First-principles data

## triclinic AlSiS3 [P-1]
MPB, on r2SCAN with the gap of HSE06 results
shortest wavelength at which a waveguide's dispersion is anomalous: 645 nm

## cubic Ca3CdO4 [Pm-3m]
MPB, on r2SCAN with the gap of HSE06 results
shortest wavelength at which a waveguide's dispersion is anomalous: 719 nm